Simulation summary

Crystal  Space group  System  Functional  Remark  Result
BaLaAlO4 (barium lanthanum aluminum oxide)  P212121  -  r2SCAN  -  dE_g/dP 29.5 meV/GPa; theoretical change in band gap per unit volumetric strain -3.33 eV; theoretical rate of change of the minimum vertical gap with the natural logarithm of volume -3.66 eV; inverse volume compressibility 113 GPa
TaNTe  R-3m  -  r2SCAN+rVV10  -  DOS at E_F with SOC 0.27 per eV per atom
Ni3Pt intermetallic  Pnma  -  HSE06  -  theoretical electronic band gap 0.00 eV
Cd3Se2S  Cc  interstitial Se  r2SCAN+rVV10 with HSE06 band edges  -  emission bandwidth at 300 K for electron capture by a center of charge +1 0.31 eV
Ca3AsBrCl2  P4/mmm  in the Ca3SbBrCl2 lattice  r2SCAN+D4  without LO-TO splitting  ω_max(Γ) 205 cm^-1
Cs4NpPu3Se8 (cesium neptunium plutonium selenide)  R-3m  -  r2SCAN+rVV10  -  electron mass m* in the basal (ab) plane 8.9 m0
NaV3O6 (sodium vanadium oxide)  P-1  -  r2SCAN+U shifted to the HSE06 gap  -  refractive index at 589 nm in a direction 38° from the b axis 2.78; principal refractive index at 589 nm (14° from a) 2.47; index of refraction at 589 nm for light polarized 23° from the c-axis 2.74
CuHg2AlS4 (copper mercury aluminum sulfide)  I-4  -  HSE06 + SOC  -  intrinsic electrical conductivity divided by the relaxation time at 900 K 0.0022 ×10¹⁸ per Ω m s
Bi2SeS2  R-3m  -  r2SCAN+rVV10  -  per-axis rms displacement of Bi atoms from equilibrium at 0 K 0.037 Å; per-axis rms displacement of Se atoms from equilibrium at 0 K 0.046 Å; per-axis rms displacement of S atoms from equilibrium at 0 K 0.056 Å
Sr3MnBr8  C222  -  r2SCAN+U+rVV10  -  n-type DOS effective mass 0.44 m0; conduction band effective density of states N_c at 300 K 7.4e+18 per cm³; energy difference from the first conduction band to the next with the same spin 0.17 eV; energy distance to the bottom of the conduction band of opposite spin 0.07 eV; effective mass (holes) 5.2 m0; effective hole mass for density of states calculations 5.4 m0
BaTiO3(11-20) (R3m)/La2O3(110) (Ia-3) junction  -  -  r2SCAN+rVV10 with HSE06 band edges  -  valence band offset (film relative to the substrate) -0.340 eV; conduction band offset (film relative to the substrate) -1.58 eV
TaWSe4 (tantalum tungsten selenide)  Pm  -  r2SCAN+rVV10  -  average volume per atom 21.3 Å³/atom
Ti3Sb2 (titanium antimonide)  Pnma  -  r2SCAN  -  number of electrons in occupied 3d states per Ti atom 3.0; band center ε_3d − E_F of occupied Ti states -1.65 eV; number of electrons in occupied 5s states per Sb atom 1.6; band center ε_5s − E_F of occupied Sb states -10.18 eV; number of electrons in occupied 5p states per Sb atom 3.8; band center ε_5p − E_F of occupied Sb states -3.53 eV
W2IrPt intermetallic  P4/mmm  -  LDA  -  ΔH_f -0.28 eV/atom
TlAuBr6 (thallium gold bromide)  P-1  -  r2SCAN+rVV10  -  principal component of the electric field gradient at the thallium site -59.2 ×10²¹ V/m²
Al4NPSbAs  I-4  -  MN15-L  -  hole effective mass m_h* harmonically averaged over directions 0.832 m0
strontium orthotellurate (Sr3TeO6)  P21/c  -  r2SCAN  -  shear modulus μ 54.0 GPa; Young's modulus E 140 GPa; Poisson coefficient 0.29; density 5.42 g/cm3; inverse volume compressibility 113 GPa; elastic anisotropy index Aᵁ 0.46
ZrFe6Ge6 (zirconium iron germanide)  Immm  -  r2SCAN  -  number of electrons in occupied 4d states per Zr atom 3.3; band center ε_4d − E_F of occupied Zr states -2.82 eV; number of electrons in occupied 3d states per Fe atom 6.8; band center ε_3d − E_F of occupied Fe states -2.92 eV; number of electrons in occupied 4s states per Ge atom 1.4; band center ε_4s − E_F of occupied Ge states -9.40 eV
Li2BeSiO4  C2221  -  r2SCAN  -  m_e* 0.58 m0
yttrium sesquitelluride (Y2Te3)  P-1  -  r2SCAN+rVV10  -  average partial charge on yttrium by Bader partitioning 1.86 e; average partial charge on tellurium by Bader partitioning -1.24 e
Cu2MgV2O8 (copper magnesium vanadium oxide)  P21/c  (001) slab, O-terminated, with Mg beneath  r2SCAN  -  surface energy per unit area 0.53 J m-2
C13H11ClN2O7  P-1  -  HSE06  -  theoretical lowest direct bandgap 3.77 eV; theoretical E_g^SOC 3.72 eV
La3Ti2TaO11 (lanthanum titanium tantalum oxide)  Pmc21  -  r2SCAN  -  m_e* along a 0.95 m0; electron effective mass m_e* along the c direction 3.5 m0
MgCdSi2As4  I-4  -  r2SCAN  -  As 4p-band center vs. VBM (occupied states) -2.52 eV
Cs3RbMn2Br8 (cesium rubidium manganese bromide)  P-3m1  -  HSE06  -  largest unsigned sphere-projected magnetic moment among manganese sites 4.38 Bohr magnetons
Cs2SrCaI6 (cesium strontium calcium iodide)  Fm-3m  -  r2SCAN+rVV10  -  ΔH_f -1.84 eV/atom
LiTa2SbO8  Cmmm  -  r2SCAN  -  energy above hull (E_hull) 21 meV/atom; cohesive energy of the solid 6.12 eV/atom; density 7.56 g/cm3; formation energy with SOC -2.551 eV/atom
ScRh2Pt intermetallic  P4/mmm  -  r2SCAN  -  principal component of the electric field gradient at the scandium site 0.34 ×10²¹ V/m²; EFG asymmetry parameter η at the Sc site 0.00; unsigned quadrupole coupling constant (QCC) of Sc 1.81 MHz; frequency of the uppermost Sc NQR line 0.387 MHz; principal component of the electric field gradient at the rhodium site -4.44 ×10²¹ V/m²; EFG asymmetry parameter η at the Rh site 0.44
RhTa3S6 (rhodium tantalum sulfide)  P6322  -  r2SCAN+rVV10  -  E_surf for the lowest-energy termination of the most easily formed face 0.17 J m-2; Φ (lowest-energy face, lowest-energy termination) 5.99 eV
Mg8IrPd2 intermetallic  Immm  -  r2SCAN  -  shear modulus μ 32.0 GPa; Young's modulus E 83.9 GPa; Poisson coefficient 0.31; density 5.02 g/cm3; inverse volume compressibility 73.7 GPa; elastic anisotropy index Aᵁ 1.0
zinc-blende CdTe  F-43m  Na on Cd's site next to a vacancy of Cd  HSE06  -  metastable E(1-/2-) - E_VBM 1.14 eV; metastable E_CBM - E(1-/2-) 0.38 eV; metastable E(2-/3-) - E_VBM 1.08 eV; metastable E_CBM - E(2-/3-) 0.43 eV
TeO3  R-3c  As on Te's site  r2SCAN with HSE06 band edges  -  E(0/1-) - E_VBM 1.18 eV; E_CBM - E(0/1-) 1.75 eV